Simulation summary

Formula, Symmetry, Theory, Result
CaAu2Ga2, P4/nmm, DFT-r2SCAN, density 9.40 g/cm^3; energy relative to competing phases -23 meV per atom; cohesive energy per atom 3.53 eV atom⁻¹; N(EF) 0.36 per eV per atom
iron molybdenum oxide FeMo2O6, P42/mnm, r²SCAN+U, density 5.71 g/cm^3; energy relative to competing phases 7 meV per atom